Simulation summary

| compound | space group | functional | result |
|---|---|---|---|
| Cs$_2$SnBr$_2$F$_4$ | I4/mmm | r²SCAN | unit cell volume 466.9 Å³; number of formula units Z 2 |
| AlB$_3$N$_4$ | P-43m | GFN1-xTB (tight binding) | unit-cell volume (8 atoms) 57.88 Å³ |
| TiSn2NbSe8 | P3m1 | rVV10 | cell volume V 299.6 Å³; number of atoms in the cell 12 |
| Zr$_3$VGa$_2$C$_2$ | P-3m1 | GGA-PBEsol | unit cell volume (16 atoms) 245.7 Å³; volume per atom 15.36 Å³ |
| BaPdIrSi$_2$ | I-4m2 | PET-OMat-S (machine-learned potential) | volume of the unit cell (Z = 2) 213.4 Å³ |
| CaLaAuTe3 | P21/m | r2SCAN+rVV10 | volume of the unit cell (12 atoms) 379.3 Å³ |
| B2 TmIr | - | r²SCAN | unit-cell volume 37.68 Å³; number of formula units Z 1 |
| CaSnF$_6$ | Fm-3m | r2SCAN-L | unit cell volume (32 atoms) 599.9 Å³ |
| ZrNb$_3$CN$_3$ | Amm2 | PET-OMAD-S (machine-learned potential) | cell volume V (16 atoms) 176.1 Å³ |
| Li2MgHg | F-43m | r²SCAN | volume of the conventional unit cell 292.0 Å³; number of formula units Z 4; volume per atom 18.25 Å³ |
| WMo$_2$ | P-3m1 | EAM (force field) | unit cell volume 47.40 Å³; number of formula units Z 1; volume per atom 15.80 Å³ |
| In$_3$AlP$_2$Sb$_2$ | P3m1 | r²SCAN | unit cell volume (8 atoms) 230.4 Å³ |
| LiYPd2P2 | P63/mmc | GGA-PBEsol | unit cell volume 185.8 Å³; number of formula units Z 2 |
| TcBe3 | P63/mmc | r²SCAN | unit-cell volume 76.24 Å³; number of atoms in the cell 8 |
| KNaGe$_2$As$_2$ | P3m1 | GGA-PBEsol | cell volume V 149.9 Å³; number of formula units Z 1; volume per atom 24.98 Å³ |
| Ca$_7$Mg$_4$PtO$_{12}$ | P3m1 | PBE0 | conventional cell volume 289.4 Å³; number of atoms in the cell 24 |